tetragonal Ba$_{3}$Sr$_{9}$Al$_{4}$O$_{16}$F$_{4}$ (space group P422, tetragonal); r2SCAN; axial strain ε$_{a}$ (%) at a volume strain of 1%: 0.37; percentage change in lattice constant c for a volume change of 1%: 0.25
wurtzite-stannite Cu$_{2}$CdSiSe$_{4}$; r2SCAN; axial strain ε$_{a}$ (%) at a volume strain of 1%: 0.33; percent change in lattice parameter b per 1% change in volume: 0.38; percentage change in lattice constant c for a volume change of 1%: 0.29
chalcopyrite MgSnAs$_{2}$; r2SCAN+rVV10; axial strain ε$_{a}$ (%) at a volume strain of 1%: 0.34; percentage change in lattice constant c for a volume change of 1%: 0.33
trigonal Bi$_{4}$As$_{2}$S$_{3}$ (space group P$\bar{3}$m1, trigonal); r2SCAN+rVV10; axial strain ε$_{a}$ (%) at a volume strain of 1%: 0.17; percentage change in lattice constant c for a volume change of 1%: 0.66
Ag2GeTeS2 (space group Imm2); r2SCAN+rVV10; axial strain ε$_{a}$ (%) at a volume strain of 1%: 0.35; percent change in lattice parameter b per 1% change in volume: 0.32; percentage change in lattice constant c for a volume change of 1%: 0.32
CrH2 (space group I4/mmm); r2SCAN; axial strain ε$_{a}$ (%) at a volume strain of 1%: 0.33; percentage change in lattice constant c for a volume change of 1%: 0.34
orthorhombic Hf$_{3}$GaC (hafnium gallium carbide) (space group Cmcm, orthorhombic); r2SCAN; axial strain ε$_{a}$ (%) at a volume strain of 1%: 0.29; percent change in lattice parameter b per 1% change in volume: 0.43; percentage change in lattice constant c for a volume change of 1%: 0.29
Y4Zr3O12 (space group P-1); r2SCAN; axial strain ε$_{a}$ (%) at a volume strain of 1%: 0.26; percent change in lattice parameter b per 1% change in volume: 0.28; percentage change in lattice constant c for a volume change of 1%: 0.46
tetragonal SrVHO$_{2}$ (space group P4/mmm, tetragonal); r2SCAN; axial strain ε$_{a}$ (%) at a volume strain of 1%: 0.25; percentage change in lattice constant c for a volume change of 1%: 0.50
tetragonal Ta$_{2}$B (ditantalum boride) (space group I4/mcm, tetragonal); r2SCAN; axial strain ε$_{a}$ (%) at a volume strain of 1%: 0.33; percentage change in lattice constant c for a volume change of 1%: 0.35
orthorhombic Cs$_{2}$CrO$_{4}$ (cesium chromate) (space group Pnma, orthorhombic); r2SCAN; axial strain ε$_{a}$ (%) at a volume strain of 1%: 0.30; percent change in lattice parameter b per 1% change in volume: 0.33; percentage change in lattice constant c for a volume change of 1%: 0.37
Zr8C5N3 (space group R-3m); r2SCAN; axial strain ε$_{a}$ (%) at a volume strain of 1%: 0.33; percentage change in lattice constant c for a volume change of 1%: 0.33
tetragonal AgCuCdSiS$_{4}$ (space group I$\bar{4}$, tetragonal); r2SCAN; axial strain ε$_{a}$ (%) at a volume strain of 1%: 0.27; percentage change in lattice constant c for a volume change of 1%: 0.46
ZrSi2 (space group Pnma); r2SCAN; axial strain ε$_{a}$ (%) at a volume strain of 1%: 0.45; percent change in lattice parameter b per 1% change in volume: 0.20; percentage change in lattice constant c for a volume change of 1%: 0.35
orthorhombic Lu$_{3}$RuO$_{7}$ (lutetium ruthenium oxide) (space group Amm2, orthorhombic); r2SCAN; axial strain ε$_{a}$ (%) at a volume strain of 1%: 0.22; percent change in lattice parameter b per 1% change in volume: 0.17; percentage change in lattice constant c for a volume change of 1%: 0.61
SbF5 (space group C2/c); r2SCAN+rVV10; axial strain ε$_{a}$ (%) at a volume strain of 1%: 0.33; percent change in lattice parameter b per 1% change in volume: 0.51; percentage change in lattice constant c for a volume change of 1%: 0.12